Computed values

V$_7$Al$_{45}$ in C2/m, no. 12, (100)-oriented surface, 2 Al termination above 2 Al and 2 Al / r²SCAN / workfunction 4.17 eV
TaPt$_5$ in C2/m, no. 12, (110)-oriented surface, 14.1-Å-thick slab / PBEsol / workfunction 5.43 eV
Co$_2$Rh in C2/m, no. 12, (101)-oriented surface / r²SCAN / workfunction 4.85 eV
Ba3Sn2 in R-3, (11-20) surface / r²SCAN / workfunction 2.09 eV
HfPtCuIn in F-43m, no. 216, (110)-oriented surface, 9.1-Å-thick slab / r2SCAN+SOC / workfunction 4.33 eV
Ir3Ge7-type molybdenum antimonide, (100)-oriented surface / r²SCAN / workfunction 4.73 eV
Fe3Al in I4/mmm, (100) surface, 4.0 Å film / PBEsol+SOC / workfunction 4.74 eV
BaSr$_2$Au$_6$, slab cut parallel to the (10-10) plane, t$_{film}$ ≈ 7 Å, surface ∥ parent {11-20}_hex, Pt replacing the outermost Au / LDA / workfunction 4.26 eV